BaNi₂Ge₂ (I4/mmm, no. 139) was studied in r2SCAN, where its absorption cross section per unit volume of a small sphere in water from 400 to 700 nm equals 26 μm²/μm³ and its absorption cross section per unit volume of a small sphere in water from 700 to 1350 nm equals 6.7 μm²/μm³.
Within r2SCAN, Ba₄AgAu₃ (Pmm2, no. 25) is found to have an absorption cross section per unit volume of a small sphere in water from 400 to 700 nm of 37 μm²/μm³ and an absorption cross section per unit volume of a small sphere in water from 700 to 1350 nm of 9.4 μm²/μm³.
Within r2SCAN, Ta₄ZnSi (P4/mcc, no. 124) is found to have an absorption cross section per unit volume of a small sphere in water from 400 to 700 nm of 12 μm²/μm³ and an absorption cross section per unit volume of a small sphere in water from 700 to 1350 nm of 4.5 μm²/μm³.
EuGdH₄ (P4/mmm, no. 123) was studied in r2SCAN, where its absorption cross section per unit volume of a small sphere in water from 400 to 700 nm equals 17 μm²/μm³ and its absorption cross section per unit volume of a small sphere in water from 700 to 1350 nm equals 23 μm²/μm³.
CaMgAgZn₂ (Imm2, no. 44) was studied in r2SCAN, where its absorption cross section per unit volume of a small sphere in water from 400 to 700 nm equals 26 μm²/μm³ and its absorption cross section per unit volume of a small sphere in water from 700 to 1350 nm equals 2.5 μm²/μm³.
Sc₅Mg₂Hf (I4/mmm, no. 139) was studied in r2SCAN, where its absorption cross section per unit volume of a small sphere in water from 400 to 700 nm equals 20 μm²/μm³ and its absorption cross section per unit volume of a small sphere in water from 700 to 1350 nm equals 6.5 μm²/μm³.
Within r2SCAN, YHfCu₁₀ (Pmmm, no. 47) is found to have an absorption cross section per unit volume of a small sphere in water from 400 to 700 nm of 24 μm²/μm³ and an absorption cross section per unit volume of a small sphere in water from 700 to 1350 nm of 3.7 μm²/μm³.
V₆Mo₅Al (Immm, no. 71) was studied in r2SCAN, where its absorption cross section per unit volume of a small sphere in water from 400 to 700 nm equals 10 μm²/μm³ and its absorption cross section per unit volume of a small sphere in water from 700 to 1350 nm equals 3.0 μm²/μm³.
Within r2SCAN, PdPt₃In (Pnma, no. 62) is found to have an absorption cross section per unit volume of a small sphere in water from 400 to 700 nm of 15 μm²/μm³ and an absorption cross section per unit volume of a small sphere in water from 700 to 1350 nm of 3.8 μm²/μm³.
Cu₂Au₂Ge (C2/m, no. 12) was studied in r2SCAN, where its absorption cross section per unit volume of a small sphere in water from 400 to 700 nm equals 17 μm²/μm³ and its absorption cross section per unit volume of a small sphere in water from 700 to 1350 nm equals 3.8 μm²/μm³.
Within r2SCAN, La6RhIr2Au (R3) is found to have an absorption cross section per unit volume of a small sphere in water from 400 to 700 nm of 17 μm²/μm³ and an absorption cross section per unit volume of a small sphere in water from 700 to 1350 nm of 6.6 μm²/μm³.
Y₈S₇ (Fm3̄m, no. 225) was studied in r2SCAN, where its absorption cross section per unit volume of a small sphere in water from 400 to 700 nm equals 51 μm²/μm³ and its absorption cross section per unit volume of a small sphere in water from 700 to 1350 nm equals 5.2 μm²/μm³.
Within r2SCAN, Ta₅Mo₄Ir (P4/mmm, no. 123) is found to have an absorption cross section per unit volume of a small sphere in water from 400 to 700 nm of 12 μm²/μm³ and an absorption cross section per unit volume of a small sphere in water from 700 to 1350 nm of 3.9 μm²/μm³.
Within r2SCAN, CaCu5-type SrPt₅ is found to have an absorption cross section per unit volume of a small sphere in water from 400 to 700 nm of 15 μm²/μm³ and an absorption cross section per unit volume of a small sphere in water from 700 to 1350 nm of 4.1 μm²/μm³.
Within r2SCAN, La₂ZnGe₃ (Pmm2, no. 25) is found to have an absorption cross section per unit volume of a small sphere in water from 400 to 700 nm of 16 μm²/μm³ and an absorption cross section per unit volume of a small sphere in water from 700 to 1350 nm of 5.8 μm²/μm³.
Within r2SCAN, HfSe (I41md) is found to have an absorption cross section per unit volume of a small sphere in water from 400 to 700 nm of 14 μm²/μm³ and an absorption cross section per unit volume of a small sphere in water from 700 to 1350 nm of 3.4 μm²/μm³.
Within r2SCAN+rVV10, C₁₆H₄AgCl₄N₈ (I4₁/a, no. 88) is found to have an absorption cross section per unit volume of a small sphere in water from 400 to 700 nm of 13 μm²/μm³ and an absorption cross section per unit volume of a small sphere in water from 700 to 1350 nm of 6.4 μm²/μm³.
Within r2SCAN, Ru2VGa (Fm-3m) is found to have an absorption cross section per unit volume of a small sphere in water from 400 to 700 nm of 4.7 μm²/μm³ and an absorption cross section per unit volume of a small sphere in water from 700 to 1350 nm of 0.91 μm²/μm³.
Within r2SCAN, ScHf6Zr (Amm2) is found to have an absorption cross section per unit volume of a small sphere in water from 400 to 700 nm of 12 μm²/μm³ and an absorption cross section per unit volume of a small sphere in water from 700 to 1350 nm of 4.8 μm²/μm³.
Within r2SCAN, full-Heusler ScCo₂Ga is found to have an absorption cross section per unit volume of a small sphere in water from 400 to 700 nm of 14 μm²/μm³ and an absorption cross section per unit volume of a small sphere in water from 700 to 1350 nm of 6.3 μm²/μm³.
Within r2SCAN, Y₆TeSe₃S₂ (C2/m, no. 12) is found to have an absorption cross section per unit volume of a small sphere in water from 400 to 700 nm of 45 μm²/μm³ and an absorption cross section per unit volume of a small sphere in water from 700 to 1350 nm of 7.2 μm²/μm³.
Within r2SCAN, Pt5Zn4Al (P4/mmm) is found to have an absorption cross section per unit volume of a small sphere in water from 400 to 700 nm of 20 μm²/μm³ and an absorption cross section per unit volume of a small sphere in water from 700 to 1350 nm of 5.5 μm²/μm³.
Within r2SCAN, LaNiAu (C2/m) is found to have an absorption cross section per unit volume of a small sphere in water from 400 to 700 nm of 19 μm²/μm³ and an absorption cross section per unit volume of a small sphere in water from 700 to 1350 nm of 5.4 μm²/μm³.
NpRu₂RhB₂ (Cmmm, no. 65) was studied in r2SCAN, where its absorption cross section per unit volume of a small sphere in water from 400 to 700 nm equals 12 μm²/μm³ and its absorption cross section per unit volume of a small sphere in water from 700 to 1350 nm equals 4.3 μm²/μm³.